* ZnIn2TeS3 (space group P1, triclinic), electrons as charge carriers: r2SCAN with spin–orbit coupling maximum power factor divided by relaxation time at 600 K with a Seebeck coefficient magnitude of at least 100 μV/K 4.7 ×10¹⁰ W/(m K² s), maximum power factor divided by relaxation time at 900 K with a Seebeck coefficient magnitude of at least 100 μV/K 9.7 ×10¹⁰ W/(m K² s)
* intermetallic RuAl2 (space group Fddd, orthorhombic), holes: r2SCAN with spin–orbit coupling (remark: The undoped crystal's own electrons and holes change the coefficient by 10 μV/K or more up to 10¹⁸ per cm³ at 300 K, up to 10¹⁹ at 600 K and up to 10¹⁹ at 900 K, and the second set's often at heavier doping and lower temperature too. Those values hang on the gap, and on giving electrons and holes the same relaxation time. HSE06 gives these bands a gap of 0.58 eV) maximum power factor divided by relaxation time at 900 K with a Seebeck coefficient magnitude of at least 100 μV/K 10 ×10¹⁰ W/(m K² s)
* cesium sodium thallium fluoride Cs2NaTlF6 (space group Fm-3m, cubic), electrons as charge carriers: r2SCAN with spin–orbit coupling peak τ-scaled power factor σS²/τ at 300 K 3.5 ×10¹⁰ W/(m K² s), peak τ-scaled power factor σS²/τ at 600 K 9.1 ×10¹⁰ W/(m K² s), peak τ-scaled power factor σS²/τ at 900 K 15 ×10¹⁰ W/(m K² s)
* CuGaOS (space group P2_1/c, monoclinic), holes: r2SCAN with spin–orbit coupling (remark: The undoped crystal's own electrons and holes change the coefficient by 10 μV/K or more up to 10¹⁹ per cm³ at 600 K and up to 10²⁰ at 900 K, and the second set's often at heavier doping and lower temperature too. Those values, of which some even have their sign reversed, hang on the gap, and on giving electrons and holes the same relaxation time. r2SCAN usually makes a gap too narrow. HSE06 gives these bands a gap of 1.33 eV) peak τ-scaled power factor σS²/τ at 300 K 22 ×10¹⁰ W/(m K² s), peak τ-scaled power factor σS²/τ at 600 K 42 ×10¹⁰ W/(m K² s), peak τ-scaled power factor σS²/τ at 900 K 52 ×10¹⁰ W/(m K² s)
* chalcopyrite CuGaTe2 (space group I-42d), holes: r2SCAN with spin–orbit coupling (remark: The undoped crystal's own electrons and holes change the coefficient by 10 μV/K or more up to 10¹⁹ per cm³ at 900 K, and the second set's often at heavier doping and lower temperature too. Those values hang on the gap, and on giving electrons and holes the same relaxation time. r2SCAN usually makes a gap too narrow. HSE06 gives these bands a gap of 1.18 eV) peak τ-scaled power factor σS²/τ at 300 K 5.0 ×10¹⁰ W/(m K² s), peak τ-scaled power factor σS²/τ at 600 K 18 ×10¹⁰ W/(m K² s), peak τ-scaled power factor σS²/τ at 900 K 38 ×10¹⁰ W/(m K² s)
* BaAs2O6 (space group C2/c, monoclinic), holes: HSE06 with spin–orbit coupling peak τ-scaled power factor σS²/τ at 300 K 9.3 ×10¹⁰ W/(m K² s), peak τ-scaled power factor σS²/τ at 600 K 17 ×10¹⁰ W/(m K² s), peak τ-scaled power factor σS²/τ at 900 K 21 ×10¹⁰ W/(m K² s)
* ordered ZnGe0.5Si0.5As2 (space group I-42m, tetragonal), holes: r2SCAN with spin–orbit coupling (remark: The undoped crystal's own electrons and holes change the coefficient by 10 μV/K or more up to 10¹⁹ per cm³ at 300 K, up to 10²⁰ at 600 K and up to 10²⁰ at 900 K, and the second set's often at heavier doping and lower temperature too. Those values, of which some even have their sign reversed, hang on the overlap, and on giving electrons and holes the same relaxation time. r2SCAN can close a real gap. HSE06 gives these bands a gap of 0.35 eV) maximum power factor divided by relaxation time at 300 K with a Seebeck coefficient magnitude of at least 100 μV/K 7.5 ×10¹⁰ W/(m K² s), maximum power factor divided by relaxation time at 600 K with a Seebeck coefficient magnitude of at least 100 μV/K 29 ×10¹⁰ W/(m K² s)
* NaSH (sodium hydrogen sulfide) (space group P2_1/m, monoclinic), holes: HSE06 with spin–orbit coupling peak τ-scaled power factor σS²/τ at 300 K 29 ×10¹⁰ W/(m K² s), peak τ-scaled power factor σS²/τ at 600 K 63 ×10¹⁰ W/(m K² s), peak τ-scaled power factor σS²/τ at 900 K 83 ×10¹⁰ W/(m K² s)
* gold indium sulfide AuInS (space group P2_1/c, monoclinic), electrons as charge carriers: HSE06 with spin–orbit coupling peak τ-scaled power factor σS²/τ at 300 K 11 ×10¹⁰ W/(m K² s), peak τ-scaled power factor σS²/τ at 600 K 32 ×10¹⁰ W/(m K² s), peak τ-scaled power factor σS²/τ at 900 K 60 ×10¹⁰ W/(m K² s)
* Ba4P2O (space group Cmce, orthorhombic), holes: r2SCAN with spin–orbit coupling (remark: The undoped crystal's own electrons and holes change the coefficient by 10 μV/K or more up to 10¹⁸ per cm³ at 900 K, and the second set's often at heavier doping and lower temperature too. Those values hang on the gap, and on giving electrons and holes the same relaxation time. r2SCAN usually makes a gap too narrow. HSE06 gives these bands a gap of 1.58 eV) peak τ-scaled power factor σS²/τ at 300 K 14 ×10¹⁰ W/(m K² s), peak τ-scaled power factor σS²/τ at 600 K 24 ×10¹⁰ W/(m K² s)
* SrCu2SiSe4 (space group I222, orthorhombic), electrons as charge carriers: HSE06 with spin–orbit coupling maximum power factor divided by relaxation time at 600 K with a Seebeck coefficient magnitude of at least 100 μV/K 6.9 ×10¹⁰ W/(m K² s), maximum power factor divided by relaxation time at 900 K with a Seebeck coefficient magnitude of at least 100 μV/K 16 ×10¹⁰ W/(m K² s)
* yttrium scandium nitride Y2ScN3 (space group P-3m1, trigonal), holes: r2SCAN with spin–orbit coupling (remark: The undoped crystal's own electrons and holes change the coefficient by 10 μV/K or more up to 10¹⁹ per cm³ at 600 K and up to 10¹⁹ at 900 K, and the second set's often at heavier doping and lower temperature too. Those values, of which some even have their sign reversed, hang on the gap, and on giving electrons and holes the same relaxation time. r2SCAN usually makes a gap too narrow. HSE06 gives these bands a gap of 0.98 eV) peak τ-scaled power factor σS²/τ at 300 K 10 ×10¹⁰ W/(m K² s), peak τ-scaled power factor σS²/τ at 600 K 32 ×10¹⁰ W/(m K² s), peak τ-scaled power factor σS²/τ at 900 K 66 ×10¹⁰ W/(m K² s)
* SnF4 (tin tetrafluoride) (space group I4/mmm, tetragonal), holes: HSE06 with spin–orbit coupling peak τ-scaled power factor σS²/τ at 300 K 27 ×10¹⁰ W/(m K² s), peak τ-scaled power factor σS²/τ at 600 K 46 ×10¹⁰ W/(m K² s), peak τ-scaled power factor σS²/τ at 900 K 52 ×10¹⁰ W/(m K² s)
* Ge(PO4)F (space group Pnma, orthorhombic), holes: HSE06 with spin–orbit coupling peak τ-scaled power factor σS²/τ at 300 K 17 ×10¹⁰ W/(m K² s), peak τ-scaled power factor σS²/τ at 600 K 25 ×10¹⁰ W/(m K² s), peak τ-scaled power factor σS²/τ at 900 K 27 ×10¹⁰ W/(m K² s)
* Cd3BeSe4 (space group P-43m), electrons: r2SCAN with spin–orbit coupling peak τ-scaled power factor σS²/τ at 300 K 1.5 ×10¹⁰ W/(m K² s), peak τ-scaled power factor σS²/τ at 600 K 4.1 ×10¹⁰ W/(m K² s), peak τ-scaled power factor σS²/τ at 900 K 7.3 ×10¹⁰ W/(m K² s)
* Cs5Nb2S4Cl9 (space group Immm, orthorhombic), holes: r2SCAN with spin–orbit coupling peak τ-scaled power factor σS²/τ at 300 K 8.1 ×10¹⁰ W/(m K² s), peak τ-scaled power factor σS²/τ at 600 K 9.7 ×10¹⁰ W/(m K² s), peak τ-scaled power factor σS²/τ at 900 K 9.5 ×10¹⁰ W/(m K² s)
* silver cadmium gallium oxide AgCd2GaO4 (space group I-42m, tetragonal), electrons as charge carriers: HSE06 with spin–orbit coupling peak τ-scaled power factor σS²/τ at 300 K 1.9 ×10¹⁰ W/(m K² s), peak τ-scaled power factor σS²/τ at 600 K 5.3 ×10¹⁰ W/(m K² s), peak τ-scaled power factor σS²/τ at 900 K 9.4 ×10¹⁰ W/(m K² s)
* barium titanium oxide Ba2Ti7O16 (space group R-3, rhombohedral), electrons as charge carriers: HSE06 with spin–orbit coupling (remark: The electrons are so heavy that they may hop rather than move in bands, which the calculation assumes) peak τ-scaled power factor σS²/τ at 300 K 18 ×10¹⁰ W/(m K² s), peak τ-scaled power factor σS²/τ at 600 K 25 ×10¹⁰ W/(m K² s), peak τ-scaled power factor σS²/τ at 900 K 27 ×10¹⁰ W/(m K² s)
* Cu2CdSiSe2S2 (space group C2, monoclinic), electrons as charge carriers: HSE06 with spin–orbit coupling peak τ-scaled power factor σS²/τ at 300 K 1.7 ×10¹⁰ W/(m K² s), peak τ-scaled power factor σS²/τ at 600 K 4.6 ×10¹⁰ W/(m K² s), peak τ-scaled power factor σS²/τ at 900 K 11 ×10¹⁰ W/(m K² s)
* scandium platinum silicide Sc2Pt3Si2 (space group Pbam, orthorhombic), holes: HSE06 with spin–orbit coupling peak τ-scaled power factor σS²/τ at 300 K 1.5 ×10¹⁰ W/(m K² s), peak τ-scaled power factor σS²/τ at 600 K 3.7 ×10¹⁰ W/(m K² s), peak τ-scaled power factor σS²/τ at 900 K 4.4 ×10¹⁰ W/(m K² s)
* silver sulfide Ag2S3 (space group Fdd2, orthorhombic), electrons as charge carriers: HSE06 with spin–orbit coupling maximum power factor divided by relaxation time at 300 K with a Seebeck coefficient magnitude of at least 100 μV/K 11 ×10¹⁰ W/(m K² s)
* ordered Cd0.25Zn0.75Te (space group P-43m, cubic), holes: r2SCAN with spin–orbit coupling peak τ-scaled power factor σS²/τ at 300 K 5.8 ×10¹⁰ W/(m K² s), peak τ-scaled power factor σS²/τ at 600 K 17 ×10¹⁰ W/(m K² s), peak τ-scaled power factor σS²/τ at 900 K 33 ×10¹⁰ W/(m K² s)
* silver bismuth indium sulfide AgBiIn4S8 (space group R3m, rhombohedral), electrons as charge carriers: HSE06 with spin–orbit coupling peak τ-scaled power factor σS²/τ at 300 K 1.8 ×10¹⁰ W/(m K² s), peak τ-scaled power factor σS²/τ at 600 K 4.9 ×10¹⁰ W/(m K² s), peak τ-scaled power factor σS²/τ at 900 K 8.8 ×10¹⁰ W/(m K² s)
* C2H5KN3O3PS2 (space group P-1), electrons: r2SCAN with spin–orbit coupling (remark: The electrons are so heavy that they may hop rather than move in bands, which the calculation assumes) peak τ-scaled power factor σS²/τ at 300 K 4.4 ×10¹⁰ W/(m K² s), peak τ-scaled power factor σS²/τ at 600 K 5.0 ×10¹⁰ W/(m K² s), peak τ-scaled power factor σS²/τ at 900 K 4.7 ×10¹⁰ W/(m K² s)